YCoWO<sub>6</sub> [P-31c] by r²SCAN → magnetic moment 0.00 μB/formula unit
Fe<sub>3</sub>IrSi<sub>4</sub> [R3] by MN15-L (remark: other calculations of this phase find no net moment) → total spin moment 4.02 μB per formula unit
MoWAl<sub>2</sub>Co<sub>4</sub> [Amm2] by GGA-PBEsol (remark: another spin order may be lower) → magnetic moment 0.71 μB/formula unit
SmPdIn [P-62m] by r²SCAN (remark: 4f moments left out) → total spin moment 0.00 μB per formula unit
TaRu<sub>3</sub>C [Pm-3m] by r²SCAN → total magnetic moment 0.00 μB per formula unit
Pr<sub>2</sub>NiPtO<sub>6</sub> [P2<sub>1</sub>/c] by r²SCAN (remark: 4f moments left out) → magnetic moment 0.00 μB per formula unit
MnFe<sub>2</sub>B [Pnma] by r²SCAN → total magnetic moment 7.78 μB per formula unit
In<sub>5</sub>C<sub>3</sub> [P-1] by r²SCAN → magnetic moment 0.00 μB/formula unit
Mg<sub>7</sub>In<sub>2</sub> [C2/m] by r²SCAN → net magnetic moment 0.00 μB/formula unit
Cs2LiAlP2 [P-4m2] by r2SCAN+rVV10 → net moment per formula unit 0.00 μB
K<sub>2</sub>Mn(SO<sub>4</sub>)<sub>2</sub>·2H<sub>2</sub>O [P-1] by HSE (remark: in its own antiferromagnetic order) → magnetic moment 0.00 μB per formula unit
RuCo<sub>4</sub>Ni<sub>3</sub> [Pmm2] by HSE (remark: another spin order may be lower) → magnetic moment 11.01 μB/formula unit
Y2Mn2CoRuGe4 [C222] by GGA-PBEsol (remark: another spin order may be lower) → magnetic moment 5.25 μB/formula unit
PtIn [C2/m] by r²SCAN → net moment 0.00 μB/formula unit
CsCuTe [P6<sub>3</sub>/mmc] by r2SCAN+rVV10 → magnetic moment 0.00 μB/formula unit
Tl<sub>2</sub>PdF<sub>6</sub> [P-3m1] by r²SCAN → net magnetic moment 0.00 μB per formula unit
Sc<sub>2</sub>MnFeRu<sub>2</sub> [Ama2] by r²SCAN → magnetic moment per formula unit 0.00 μB
MnNi<sub>4</sub>Sn [C2/m] by r²SCAN → total spin moment 0.00 μB per formula unit
NiAu<sub>4</sub>S<sub>3</sub> [Pm] by r2SCAN+rVV10 (remark: the magnetic order is undecided) → magnetic moment 0.05 μB per formula unit
RuCoNi2 [F-43m] by r²SCAN (remark: another spin order may be lower) → total magnetic moment 5.03 μB/formula unit
ZrRu<sub>3</sub>C [Pm-3m] by GGA-PBE → net moment per formula unit 0.00 μB
NiAu30ZnTl16As4P28 [Pm] by r²SCAN → total magnetic moment 0.00 μB per formula unit
Y<sub>4</sub>CoGe<sub>8</sub> [Cm] by r²SCAN → total magnetic moment 0.00 μB/formula unit
Fe<sub>7</sub>Al [Fm-3m] by GGA-PBEsol → net magnetic moment 14.64 μB/formula unit